First-principles data

A (11-20)-oriented slab of PtNiO2 (slab thickness of about 7 Å, indexed in the ordered cell, Ni atoms nearest the surface replaced with Cr) was studied in r2SCAN, where its workfunction equals 4.2 eV.
Within r2SCAN, a (001)-oriented Y5ScMg4 surface [P4/mmm] (top layer Mg, then Y and Sc) is found to have a workfunction of 3.5 eV.
a (11-3)-oriented CuS2Br6 surface [P-1] was studied in r2SCAN+rVV10, where its workfunction equals 5.7 eV.
a (10-12)-oriented Zr2Co3Al surface [P6_3/mmc] was studied in r2SCAN, where its workfunction equals 3.5 eV.
a (001)-oriented BaPdGe surface [P2_13] (thickness t = 13.5 Å) was studied in r2SCAN, where its workfunction equals 3.0 eV.
Within PBEsol, the (100) surface of ScHf2Si2 [P4/mbm] (7.0 Å film) is found to have a workfunction of 3.7 eV.
Within r2SCAN, a (11-1)-oriented Sc5O6 surface [C2/m] is found to have a workfunction of 3.0 eV.
The (010) surface of FeCr2Se4 [C2/m] (5.4 Å film) was studied in r2SCAN, where its workfunction equals 5.4 eV.
Within r2SCAN, a (10-10)-oriented Hf3Cu4Si2 surface [P-62m] (top layer half a plane of Cu, then Si) is found to have a workfunction of 4.3 eV.
a (110)-oriented CuGe2As3 surface [Cc] (top layer Cu, then As) was studied in r2SCAN, where its workfunction equals 4.9 eV.
Within r2SCAN, a (100)-oriented TiFe4Sn surface [F-43m] (top layer Sn, then 2 Fe) is found to have a workfunction of 4.6 eV.
Within r2SCAN, the (110) surface of Nb6InSb [Pm-3] (ending in InSb over 2 Nb) is found to have a workfunction of 4.4 eV.